Calculated properties

PbMnO(BO3) (Pnma) by DFT-HSE06 => HSE06 maximum zone-center phonon frequency without the non-analytical term correction 1381 cm^-1, band strength A of the most intense infrared absorption with the HSE06 hybrid functional 1789 km/mol per formula unit, ΣI_IR/V (all modes, HSE06) 73.25 km/mol per Å³, strongest IR line intensity normalized to the sum of all IR intensities, calculated with HSE06 27 %, frequency ω of the mode with the highest IR intensity at the HSE06 level 1181 cm^-1
AuCrS2 (R-3m) by DFT-HSE06 => HSE06 maximum zone-center phonon frequency without the non-analytical term correction 435 cm^-1
InSbS (C2/m) by HSE06+D3 => HSE06 maximum zone-center phonon frequency without the non-analytical term correction 289 cm^-1, absolute Raman efficiency of the dominant line above 50 cm⁻¹ at the HSE06 level 8641.3 10⁻⁹ per cm and steradian, integrated intensity of the strongest Raman mode normalized to the total spectral area, calculated with HSE06 36 %, total Raman dS/dΩ (HSE06, non-LO modes with ω > 50 cm⁻¹) 23857.5 10⁻⁹ per cm and steradian, position of the strongest Raman peak (HSE06) 195 cm^-1